Simulation summary

According to r2SCAN+rVV10, trifluorosulfonium tetrafluoroborate [P2$_{1}$3] has a density of 2.45 g/cm³, an energy above competing phases of 19 meV/atom and a cohesive energy of 4.06 eV/atom. According to DFT (r2SCAN), Ta$_{2}$O$_{3}$ [P4/m] has a density of 11.29 g/cm³, an energy above competing phases of 85 meV/atom, a cohesive energy of 7.42 eV/atom and a states at Fermi level of 0.19 per eV per atom. At the r2SCAN+rVV10 level, CdZn$_{3}$Te$_{4}$ [P$\bar{4}$3m] shows a density of 5.73 g/cm³, an energy above competing phases of 11 meV/atom and a cohesive energy of 2.57 eV/atom. At the r2SCAN+rVV10 level, glassy (HfO2)0.64(ZrO2)0.217(Ta2O5)0.091(Al2O3)0.051 (remark: a learned potential made the glass) shows a density of 7.995 g/cm³, a Young's modulus of 138.169 GPa, a mean coordination of the cations of 6.175, a mean bond length of 2.072 Å and a formation energy of -3.553 eV/atom. At the DFT (r2SCAN) level, ZnNbF6 [C2/m] shows a density of 3.91 g/cm³. At the DFT (r2SCAN) level, Ni6SnS2 [I4mm] shows a density of 7.56 g/cm³. Experiment gives Ni6SnS2 (butianite, tetragonal, I4/mmm) a density of 7.353 g/cm³ (X-ray density). At the DFT (r2SCAN) level, Li3Nd3Te2O12 [Ia-3d] shows a density of 6.01 g/cm³ and an energy above competing phases of -42 meV/atom. At the r2SCAN+rVV10 level, amorphous Ge–Te–Se (17 at.% Ge, 35 at.% Te and 48 at.% Se) (remark: a learned potential made the glass) shows a density of 4.80 g/cm³. At the r2SCAN+rVV10 level, amorphous Si-Ca-O-N (cation ratio Si:Ca = 62:38, N/(N+O) = 0.22) (remark: a learned potential made the glass) shows a density of 2.757 g/cm³, a Young's modulus of 89.263 GPa, a mean coordination of the cations of 4.779, a mean bond length of 2.023 Å and a formation energy of -2.717 eV/atom. According to r2SCAN+rVV10, tetragonal Ag2HgSnTe4 (silver mercury tin telluride) [P-42m] has a density of 6.51 g/cm³, an energy above competing phases of 38 meV/atom, a cohesive energy of 2.69 eV/atom and a states at Fermi level of 0.09 per eV per atom. According to DFT (r2SCAN), amorphous Fe66Co14P10W10 (remark: a learned potential made the glass) has a density of 9.096 g/cm³, a mean coordination of 12.545, a mean bond length of 2.592 Å and a formation energy of 0.061 eV/atom. At the DFT (r2SCAN) level, NiAs-type NiBi [P63/mmc] shows a density of 11.56 g/cm³, a cohesive energy of 3.44 eV/atom and a states at Fermi level of 0.63 per eV per atom. According to r2SCAN+rVV10, amorphous Al79Si21 oxynitride with 16% N (remark: a learned potential made the glass) has a density of 3.064 g/cm³, a Young's modulus of 164.642 GPa, a mean coordination of the cations of 4.410, a mean bond length of 1.792 Å and a formation energy of -2.821 eV/atom. According to r2SCAN+rVV10, LiP$_{3}$ [Cmcm] has a density of 2.15 g/cm³, an energy above competing phases of 95 meV/atom, a cohesive energy of 3.33 eV/atom and a states at Fermi level of 0.23 per eV per atom. According to DFT (r2SCAN), NaReSiO6 [P-1] has a density of 4.16 g/cm³, an energy above competing phases of 45 meV/atom and a cohesive energy of 5.65 eV/atom. At the DFT (r2SCAN) level, CaW$_{2}$Al$_{4}$ [I4/mmm] shows a density of 7.11 g/cm³, an energy above competing phases of 46 meV/atom, a cohesive energy of 4.83 eV/atom and a states at Fermi level of 0.51 per eV per atom.